tetragonal WLi$_4$O$_4$ (I4/mmm, No. 139) was studied in MACE-MPA-0 (machine-learned potential), where its unit cell volume equals 204.3 Å³ and its number of formula units Z equals 2.
Within DFT (r2SCAN), Sr2Mg2GaSn (P21/m) is found to have a unit cell volume of 349.0 Å³ and a number of atoms in the cell of 12.
tetragonal Ga$_2$TeS (P4/mmm, No. 123) was studied in WC, where its unit cell volume equals 87.14 Å³ and its number of formula units Z equals 1.
Within LAK, half-Heusler CoHfSb is found to have a unit cell volume of 228.0 Å³ and a number of atoms in the cell of 12.
Within HSEsol, Au12In3Sn (P4/mmm) is found to have a unit cell volume of 286.6 Å³ and a number of formula units Z of 1.
Within DFT (r2SCAN), cubic Zn$_4$Au$_3$Ir (Im$\bar{3}$m, No. 229) is found to have a unit cell volume of 240.2 Å³ and a number of atoms in the cell of 16.
Within hybrid DFT (HSE06), tetragonal InAgAuPd (I$\bar{4}$m2, No. 119) is found to have a unit cell volume (Z = 2) of 140.1 Å³ and a volume per atom of 17.51 Å³.
Within r2SCANh, tetragonal In$_2$ZnGeN$_4$ (I$\bar{4}$2m, No. 121) is found to have a unit cell volume of 212.3 Å³ and a number of atoms in the cell of 16.